Calculated properties

Within r2SCAN meta-GGA, Al1 Rh4 Zn2 Zr1 [P4/mmm, #123] is found to have a shear modulus of 87.0 GPa, a Young's modulus of 228 GPa, a Poisson ratio of 0.31, a density of 9.62 g/cm³, a hydrostatic bulk modulus of 198 GPa and a universal anisotropy index of 0.17.